First-principles data

Formula & Symmetry & Method & Result \\
\hline
Zr5Zn3 & P4/mmm & DFT (r2SCAN) & imaginary part of the dielectric constant due to interband transitions at 3 eV 16; imaginary part of the dielectric constant due to interband transitions at 5 eV 7.4 \\
orthorhombic Ni$_5$Sc$_9$Ge$_8$ & No. 71 & DFT (r2SCAN) & imaginary part of the dielectric constant due to interband transitions at 3 eV 12; imaginary part of the dielectric constant due to interband transitions at 5 eV 10 \\
rhombohedral La$_8$GeBi$_3$Te$_4$ & No. 166 & r2SCAN+rVV10 & imaginary part of the dielectric constant due to interband transitions at 0.5 eV 2.0; imaginary part of the dielectric constant due to interband transitions at 0.75 eV 1.1; imaginary part of the dielectric constant due to interband transitions at 1 eV 0.70; imaginary part of the dielectric constant due to interband transitions at 1.25 eV 1.4; imaginary part of the dielectric constant due to interband transitions at 1.5 eV 5.0; imaginary part of the dielectric constant due to interband transitions at 2 eV 6.9 \\
orthorhombic IrNb$_{14}$Ta & No. 65 & DFT (r2SCAN) & imaginary part of the dielectric constant due to interband transitions at 0.5 eV 98; imaginary part of the dielectric constant due to interband transitions at 0.75 eV 40; imaginary part of the dielectric constant due to interband transitions at 1 eV 29; imaginary part of the dielectric constant due to interband transitions at 1.25 eV 30; imaginary part of the dielectric constant due to interband transitions at 1.5 eV 27; imaginary part of the dielectric constant due to interband transitions at 2 eV 24 \\
MgZrCuZn & F-43m & DFT (r2SCAN) & imaginary part of the dielectric constant due to interband transitions at 0.5 eV 3.3; imaginary part of the dielectric constant due to interband transitions at 0.75 eV 11; imaginary part of the dielectric constant due to interband transitions at 1 eV 22; imaginary part of the dielectric constant due to interband transitions at 1.25 eV 30; imaginary part of the dielectric constant due to interband transitions at 1.5 eV 24; imaginary part of the dielectric constant due to interband transitions at 2 eV 15 \\
Zr2Rh2Ge & C2/c & DFT (r2SCAN) & imaginary part of the dielectric constant due to interband transitions at 3 eV 17; imaginary part of the dielectric constant due to interband transitions at 5 eV 11 \\
tetragonal Pt$_2$ScY & No. 123 & DFT (r2SCAN) & imaginary part of the dielectric constant due to interband transitions at 3 eV 3.8; imaginary part of the dielectric constant due to interband transitions at 5 eV 15 \\
ScMgPdAl & F-43m & DFT (r2SCAN) & imaginary part of the dielectric constant due to interband transitions at 3 eV 11; imaginary part of the dielectric constant due to interband transitions at 5 eV 8.7 \\
tetragonal Zn$_2$HfLa & No. 123 & DFT (r2SCAN) & imaginary part of the dielectric constant due to interband transitions at 3 eV 14; imaginary part of the dielectric constant due to interband transitions at 5 eV 5.1 \\
tetragonal PdMnHf$_4$ & No. 123 & DFT (r2SCAN) & imaginary part of the dielectric constant due to interband transitions at 3 eV 15; imaginary part of the dielectric constant due to interband transitions at 5 eV 9.4 \\
orthorhombic TaHg$_2$F$_6$ & No. 65 & r2SCAN+rVV10 & imaginary part of the dielectric constant due to interband transitions at 3 eV 0.03; imaginary part of the dielectric constant due to interband transitions at 5 eV 0.60 \\
La2PdAu3Ga4 & P-4m2 & DFT (r2SCAN) & imaginary part of the dielectric constant due to interband transitions at 0.5 eV 97; imaginary part of the dielectric constant due to interband transitions at 0.75 eV 51; imaginary part of the dielectric constant due to interband transitions at 1 eV 39; imaginary part of the dielectric constant due to interband transitions at 1.25 eV 24; imaginary part of the dielectric constant due to interband transitions at 1.5 eV 20; imaginary part of the dielectric constant due to interband transitions at 2 eV 17 \\